First-principles data

Formula	Theory	Cell volume V [Å³]	Number of atoms in the cell
B2 IrAl	MS2	26.72	2